Computed values

When V5CrGa3N3 (P31m) (double counting: following, bands: r2scan, kelvin: 600) is calculated with r2SCAN+DMFT at 600 K, the DMFT magnetic-ion character of the band-edge states (lesser of the two edge values, 0 if there is no gap or a broad band defines it) is 0.00 %.
When K2 Se4 Ti1 U1 (P2/m) is calculated with r2SCAN+rVV10, the titanium electric field gradient (Vzz) is -3.60 ×10²¹ V/m², the ηQ(Ti) is 0.50, the Ti quadrupolar coupling constant CQ (absolute value) is 21.5 MHz and the highest Ti NQR frequency is 4.49 MHz.
We ran r2SCAN on a neutral Ir antisite on the Y site (IrY) (next to 2 Fe, 10 Ga, 3 Ir and 2 Y) in Fe1 Ga4 Ir1 Y2 (Amm2) (32-atom cell) (remark: not the ground state) and found that its mean density of states in a window of roughly ±0.4 eV centred on EF is 0.483 states/eV per atom, its spin polarisation in the vicinity of the Fermi level is -15.89 %, its total magnetization of the cell is 9.552 μB and its maximum spin magnetic moment on a single atom is 2.654 μB.
When Fe1 In1 Mn2 (F-43m) is calculated with PBEsol+SOC (remark: not the ground state), the net magnetization is 2.18 μ_B/atom.
We ran HSE06 on Ag1 F6 Ru1 (R-3) (+1.2% uniaxial strain along [0001]) (remark: doubtful) and found that its harmonic average of the effective mass of holes over crystal directions is 2.080 mₑ.
When F6 Ge1 Sn2 (P-1) is calculated with r2SCAN, the compression modulus is 15 GPa.
We ran r2SCAN with spin–orbit coupling on positive charge carriers (holes) in Bi2 Ca1 Hf1 O6 (R3) (remark: The holes are so heavy that they may hop rather than move in bands, which the calculation assumes) and found that its (S²σ/τ)_max at T = 300 K is 11 ×10¹⁰ W/(m K² s), its (S²σ/τ)_max at T = 600 K is 9.3 ×10¹⁰ W/(m K² s) and its (S²σ/τ)_max at T = 900 K is 9.7 ×10¹⁰ W/(m K² s).
When Ca2 Pd1 Si1 (P2_1/m) is calculated with r2SCAN, the bare plasma frequency ωpl is 2.34 eV, the vF,rms is 4.38 ×10⁵ m/s, the bulk resistivity × electron mean free path is 43.4 ×10⁻¹⁶ Ω m², the ħω_p,min is 0.99 eV, the max. plasma freq. is 3.70 eV and the resistivity scaling figure of merit ρλ for the best axis is 18.9 ×10⁻¹⁶ Ω m².
When Au4 Cu3 Mg2 (C2/m) is calculated with r2SCAN, the ρλ along the worst axis is 12.1 ×10⁻¹⁶ Ω m².
When a neutral Ba-site vacancy (VBa) in Ba1 Si1 (Cmcm) (Ba-rich) is calculated with r2SCAN, the formation energy without structural relaxation is 2.32 eV.
We ran r2SCAN on Cu1 Hf1 Pt6 (P4/mmm) and found that its density of states at the Fermi level with spin-orbit coupling is 0.85 per eV per atom and its cohesive energy per atom with spin-orbit coupling (SOC) is 5.73 eV/atom.
We ran r2SCAN on Ga1 Nb5 Rh6 (Immm) and found that its L* value is 80, its CIE a* is 2, its CIE 1976 b* coordinate is 1 and its CIE 1976 a,b chroma is 2.
We ran r2SCAN on Mo3 Ti1 V3 (P-1) and found that its elastic stiffness constant C11 is 249 GPa, its elastic stiffness constant C12 is 161 GPa, its elastic stiffness constant C13 is 162 GPa, its elastic stiffness constant C22 is 265 GPa, its elastic stiffness constant C23 is 148 GPa and its elastic stiffness constant C33 is 278 GPa.
We ran r2SCAN on PdTa on amorphous HfO2 (remark: a learned potential made the glass) and found that its electrode work function (WF) after interface cleavage is 4.174 eV and its unrelaxed interfacial separation energy per unit area is 2.438 J/m².
When Fe1 Na1 Nb1 Se3 (P2_1/m) is calculated with r2SCAN, the b-axis electron effective mass is 0.25 mₑ, the effective mass of electrons at an angle of 2° to the normal of the (100) plane is 3.9 mₑ and the electron effective mass at 2° from the c axis is 14 mₑ.
When Te1 Ti3 (P2_1/m) is calculated with r2SCAN, the formation energy per atom is -0.38 eV/atom.
When Cs1 F6 Ga1 Zn1 (P312) is calculated with SevenNet-l3i5 (machine-learned potential), the frequency of the lowest Γ-point optical mode (negative values denote imaginary frequencies) is 55.48 cm^-1.
When Sb3 Y3 Zr2 (P6_3/mcm) is calculated with r2SCAN+rVV10, the mean atomic volume is 25.0 A^3/atom.
We ran r2SCAN+rVV10 on monolayer SnSe on Ti(0001) (remark: the sheet didn't stay whole) and found that its unrelaxed separation energy per unit area is 4.507 J/m², its contact work function is 4.594 eV and its change in E_vac after adding the 2D layer is -0.048 eV.
We ran r2SCAN+U on Li1 Ni1 O4 Pd1 (Imma) and found that its net magnetization is 0.14 μ_B/atom.
We ran r2SCAN+U on Ni3 O16 Te3 Ti2 (Cm) and found that its rigidity modulus is 53.5 GPa, its Young's modulus E is 135 GPa, its Poisson's ratio is 0.27, its volumetric mass density is 5.22 g cm⁻³, its bulk modulus under hydrostatic loading is 86.0 GPa and its AU is 0.92.
When Y6AuTe2 (P-62m) is calculated with r2SCAN+rVV10, the formation energy per atom is -0.92 eV/atom.
We ran r2SCAN on O1 Si1 Zr3 (Cmcm) and found that its mean Bader atomic volume of zirconium is 16.0 Å^3, its mean Bader atomic volume of silicon is 23.6 Å^3 and its mean Bader atomic volume of oxygen is 11.0 Å^3.
We ran PBEsol, with HSE06's band energies on As2 Au3 Rb3 (R-3m) and found that its percentage of hole resistivity due to acoustic phonon scattering (rounded to the nearest 5%) is 5 %, its τm (holes) is 4 fs, its mobility of holes in the c direction for tetragonal, trigonal or hexagonal symmetry is 11 cm²/(V s), its hole mobility μh along the most favorable axis, calculated with full matrix elements is 11 cm²/(V s), its magnitude of the thermoelectric power α for hole doping of 10¹⁸ cm⁻³ within that model is 580 μV K⁻¹ and its valence-band DOS mass m*_DOS based on HSE06 band energies is 2.94 mₑ.